Task: estimate the r2SCAN+U result for FeAlTiO5 in Cmc21.
Answer: E_above_hull 37 meV atom⁻¹ and crystal density 4.05 g/cm^3

Task: estimate the r2SCAN+U+rVV10 result for CdCl6GeMn in P42nm.
Answer: E_above_hull 48 meV atom⁻¹ and crystal density 3.42 g/cm^3

Measurements on EuH3O3 (P63/m) find a density of 5.37 g/cm³.
Task: estimate the r2SCAN result for hexagonal EuH3O3.
Answer: E_above_hull 0.0 meV atom⁻¹, crystal binding energy relative to isolated atoms 4.36 eV per atom and crystal density 5.28 g/cm^3

Task: estimate the r2SCAN+rVV10 result for At6LuNa3 in C2.
Answer: E_above_hull 16 meV atom⁻¹, crystal density 6.29 g/cm^3 and spin-orbit-corrected formation energy per atom -1.109 eV per atom

Q: What does r2SCAN give for Ca4MgSi2N6 in Fddd?
A: The E_above_hull is 0.0 meV atom⁻¹, the crystal binding energy relative to isolated atoms is 5.03 eV per atom and the crystal density is 3.08 g/cm^3.

Task: estimate the r2SCAN+rVV10 result for Li4PmTb3Te8 in R-3m (remark: 4f levels left out).
Answer: E_above_hull 0.0 meV atom⁻¹, crystal density 6.01 g/cm^3 and spin-orbit-corrected formation energy per atom -1.515 eV per atom

Q: What does r2SCAN+rVV10 give for C14H15NO5 in P1?
A: The E_above_hull is 164 meV atom⁻¹, the crystal binding energy relative to isolated atoms is 4.98 eV per atom and the crystal density is 1.54 g/cm^3.

Q: What does r2SCAN+rVV10 give for Cu2MnGeTe4 in I-42m?
A: The E_above_hull is 26 meV atom⁻¹, the crystal binding energy relative to isolated atoms is 3.42 eV per atom, the crystal density is 5.79 g/cm^3 and the spin-orbit-corrected formation energy per atom is -0.193 eV per atom.

Task: estimate the r2SCAN result for O6RaTe2 in Cmcm.
Answer: E_above_hull 0.0 meV atom⁻¹, crystal binding energy relative to isolated atoms 4.23 eV per atom, crystal density 7.01 g/cm^3 and spin-orbit-corrected formation energy per atom -1.653 eV per atom

Task: estimate the r2SCAN+U result for AlF6NiTl in P312.
Answer: E_above_hull 37 meV atom⁻¹, crystal density 4.85 g/cm^3 and spin-orbit-corrected formation energy per atom -2.902 eV per atom

Task: estimate the r2SCAN+U result for BaF8Sr2V in P2/m.
Answer: E_above_hull 83 meV atom⁻¹ and crystal density 4.48 g/cm^3

Task: estimate the r2SCAN+U result for Li3MnO12V4 in P1.
Answer: E_above_hull 50 meV atom⁻¹ and crystal density 3.19 g/cm^3